Q: What does r2SCAN+U give for SrBiVO5 in P-1?
A: The volumetric strain ΔV/V_0 due to filling with Li is 5.2 %, the average lithium insertion voltage is 1.08 V, the energy of the Li-filled structure relative to competing phases is 134 meV/atom, the number of Li atoms inserted per formula unit is 1 and the average binding energy of interstitial Li is 1.08 eV.